Crystal, Space group, Case, Theory, Remark, Average lattice thermal conductivity at 300 K from the Boltzmann transport equation with r2SCAN+U [W/(m·K)], Lowest directional κL at 300 K (r²SCAN+U) [W/(m·K)], "κL,max/κL,min (r2SCAN+U, 300 K)"
potassium iron platinum oxide KFePtO4, P21/m, temperature: 300, Boltzmann equation in r2SCAN+U, without scattering by spins, 8.54, 2.69, 5.5